formula  symmetry  case  method  remark  substitution energy [eV]
Zn₂Si₂P₃As  #5  Sb_As, 1 out of 4  MACE-MPA-0 (machine-learned potential)  -  0.8
WP2  C2/m  Nb substituting for W, 1 in 12  BEEF-vdW  doubtful: it includes the strain energy of another functional's geometry  -1.0
HfZrS₂Te₂  -  Sc_Hf in a sheet, 1 out of 6  PET-OMat-S (machine-learned potential)  -  -0.4
MgLaAg  P31m  Pt substituting for Ag (next to 3 La and 6 Mg), 1 in 9  hybrid DFT (HSE06)  doubtful: it includes the strain energy of another functional's geometry  -1.9
Ba3Sn2O7  I4/mmm  Nb substituting for Sn, 1 in 4  DFT (r2SCAN)  -  -2.7
Hf₄Co₇Ge₆  #229  Cd_Ge, 1 out of 12  DFT-PBEsol  -  2.0
La2Zn3Ga4Sn  C222  Al substituting for Ga (site 2 of 3), 1 in 12  hybrid DFT (HSE06)  -  0.2
YB6  Pm-3m  Ti substituting for Y, 1 in 8  DFT (r2SCAN)  doubtful: it includes the strain energy of another functional's geometry  3.0
MgLaNi₂P₂  #164  Zn_Mg, 1 out of 4  DFT (LDA)  doubtful: it includes the strain energy of another functional's geometry  0.7
B20 NiSi  P213  Ru substituting for Si, 1 in 16  DFT-PBEsol  -  -0.9
Rb₂TlInI₄  #10  Te_I (next to 2 In, 3 Rb and 1 Tl), 1 out of 16  hybrid DFT (HSE06)  -  1.9
MgSc3Au2  Pmc21  Pb substituting for Mg, 1 in 4  LAK  doubtful: it includes the strain energy of another functional's geometry  0.4
SrCo₂C₂  #139  Mn_Co, 1 out of 10  hybrid DFT (HSE06)  doubtful: it includes the strain energy of another functional's geometry  0.7
NaLa2RuO6  P21/c  Li substituting for Na, 1 in 4  optB88-vdW  not the ground state; doubtful: it includes the strain energy of another functional's geometry  -0.6
HfZr₃N₂  #38  S_N (next to 1 Hf and 5 Zr), 1 out of 8  hybrid DFT (HSE06)  -  1.1
Sc₆CuTe₂  #189  I_Te, 1 out of 6  r²SCAN+SOC  -  1.3
Au5Cu  P-62m  Zn substituting for Au (next to 9 Au and 3 Cu), 1 in 30  hybrid DFT (HSE06)  doubtful  -0.7
CdHg2STe2  Imm2  Ga substituting for Hg (next to 4 Te), 1 in 10  r²SCAN+SOC  doubtful: it includes the strain energy of another functional's geometry  0.1
TaPt  #51  Al_Pt, 1 out of 16  DFT-PBEsol  -  0.8
Ca4Al6O13  I-43m  Sb substituting for Ca, 1 in 8  DFT (r2SCAN)  -  6.7
cubic BaF2  Fm-3m  Ca substituting for Ba, 1 in 8  DFT (r2SCAN)  -  0.4
IrPTe  #61  As_P, 1 out of 8  PET-MAD-S 1.6+D3(BJ) (machine-learned potential)  -  0.3
Mg3Ta6O11  P-3m1  Br substituting for O (next to 4 Ta), 1 in 22  BEEF-vdW  doubtful: it includes the strain energy of another functional's geometry  7.3
Sr3Ga2As4  C2/c  La substituting for Sr (6-fold site), 1 in 12  r²SCAN+D3(BJ)  -  0.4
RuO₂  #136  Br_O, 1 out of 16  TPSS  doubtful: it includes the strain energy of another functional's geometry  3.9
Mg5Pd4Ni  P4/mmm  Pt substituting for Pd (next to 8 Mg, 1 Ni and 5 Pd), 1 in 16  PET-OMat-S (machine-learned potential)  -  -0.3
UCu₂Ge₂  #139  Y_U, 1 out of 5  DFT-PBEsol  -  -1.9